## Cs$_4$MgCl$_6$ (R$\bar{3}$c)
a search for hops corrected in HSE06 (with a learned potential, which alone relaxed some or all structures) results
HSE06 hybrid-functional diffusion barrier of chlorine vacancies along the easiest route: 0.314 eV